When Co4NiSi10 (cobalt nickel silicide) in Immm is calculated with r²SCAN, the unit cell volume is 376.5 Å³ and the number of atoms in the cell is 30.
When FeAlGe2 (iron aluminum germanide) in P-3m1 is calculated with r²SCAN, the cell volume V (16 atoms) is 287.5 Å³ and the volume per atom is 17.97 Å³.